Calculations on the (1-10) triclinic In6Cu3TlSiTe13 surface [P1] with r2SCAN+rVV10 yield a γ_surf of 0.41 J/m².

Calculations on the (11-20) surface of Zr2AlN [R-3m] (8.0 Å film) with hybrid DFT (HSE06) (remark: doubtful: it includes the strain energy of another functional's geometry) yield a γ_surf of 1.96 J/m².

Calculations on the (111) orthorhombic SrSi6 surface [Cmcm] with DFT (r2SCAN) yield a γ_surf of 0.83 J/m².

With hybrid DFT (HSE06), we obtain for the (010) orthorhombic Al3TaTi2 surface [Cmmm] (17.8-Å-thick slab) (remark: doubtful: it includes the strain energy of another functional's geometry) a γ_surf of 1.74 J/m².

With DFT (r2SCAN), we obtain for the (100) orthorhombic Ga2Co3Mn3 surface [Pmmm] a γ_surf of 1.92 J/m².

With DFT (r2SCAN), we obtain for the (210) cubic Sc2MnO4 surface [Fd-3m] a γ_surf of 1.64 J/m².

Calculations on the (11-20) rhombohedral Ni2IrLa surface [R3m] (4.2-Å-thick slab) with hybrid DFT (HSE06) (remark: doubtful: it includes the strain energy of another functional's geometry) yield a γ_surf of 1.68 J/m².

With DFT (r2SCAN), we obtain for the (20-21) surface of LuNiAl [P-62m] (no spin) a γ_surf of 1.61 J/m².

Calculations on the (01-12) surface of MgSn(BO3)2 [R-3] with r2SCAN+rVV10 yield a γ_surf of 1.31 J/m².

Calculations on the (100) monoclinic Cs2UO14N4 surface [P21/c] with r2SCAN+rVV10 yield a γ_surf of 0.23 J/m².

Calculations on the (010) clinopyroxene MnCaSi2O6 surface (top layer 2 O, then Ca) with r2SCAN+U yield a γ_surf of 0.96 J/m².

Calculations on the (101) cadmium tin phosphide chalcopyrite surface with DFT (r2SCAN) yield a γ_surf of 0.69 J/m².

With r2SCAN+rVV10, we obtain for the (33-1) surface of HgZn2Te3 [Cc] a γ_surf of 0.37 J/m².

Calculations on the (310) cubic BeHg3Se4 surface [P-43m] with DFT (r2SCAN) (remark: perhaps lowered by a distortion) yield a γ_surf of 0.24 J/m².

Calculations on the (11-1) monoclinic PbRb2S2 surface [P21/c] with DFT (r2SCAN) yield a γ_surf of 0.16 J/m².

With DFT (r2SCAN), we obtain for the (10-10) hexagonal AuScGe surface [P63mc] (top layer AuGe, then 2 Sc) a γ_surf of 1.56 J/m².

Calculations on the (001) monoclinic Ba2GeAs2 surface [P21/c] with DFT (r2SCAN) yield a γ_surf of 0.51 J/m².

With DFT (r2SCAN), we obtain for the (101) monoclinic Al2Ag2Te3Se surface [C2] a γ_surf of 0.36 J/m².

With DFT (r2SCAN), we obtain for the (010) surface of HfCu [Cmcm] a γ_surf of 1.81 J/m².

With r2SCAN+D3(BJ)-ATM, we obtain for the (10-10) surface of Ba3Se2Po [P-3m1] (12.3 Å film) a γ_surf of 0.91 J/m².

Calculations on the (10-12) surface of TiTa4N6 [P6322] with DFT (PBEsol) yield a γ_surf of 2.39 J/m².

With DFT (r2SCAN), we obtain for the (11-3) surface of Sr2LuNbO6 [P21/c] a γ_surf of 1.27 J/m².

With r2SCAN+rVV10, we obtain for the (001) monoclinic Cu5Co2 surface [C2/m] (7.6-Å-thick slab) a γ_surf of 2.94 J/m².

With r2SCAN+rVV10, we obtain for the (110) cubic Ga3In2Cu3P2S6 surface [I-43m] a γ_surf of 0.74 J/m².

With r2SCAN+rVV10, we obtain for the (100) orthorhombic Al4CuCa surface [Cmcm] a γ_surf of 1.25 J/m².

Calculations on the (001) surface of MgCuAs [P4/nmm] with DFT (r2SCAN) yield a γ_surf of 0.65 J/m².

With DFT (r2SCAN), we obtain for the (01-12) rhombohedral Al7Ag2Sr3 surface [R-3m] (top layer AgAl2, then Sr) a γ_surf of 0.85 J/m².

With DFT (r2SCAN), we obtain for the (110) orthorhombic AlGaMgO4 surface [Imma] a γ_surf of 1.71 J/m².

Calculations on the (100) surface of Pd4Ge [Cmmm] (8.0 Å film) with PET-MAD-S 1.6 (machine-learned potential) yield a γ_surf of 1.38 J/m².

With DFT (r2SCAN), we obtain for the (111) surface of RbKNb2O6 [P4mm] (remark: may be polar) a γ_surf of 1.17 J/m².

With DFT (r2SCAN), we obtain for the (001) tetragonal Al3Fe4 surface [I4/mmm] a γ_surf of 1.33 J/m².

With DFT (r2SCAN), we obtain for the (100) tetragonal Nb14HfO33 surface [P-4m2] a γ_surf of 0.97 J/m².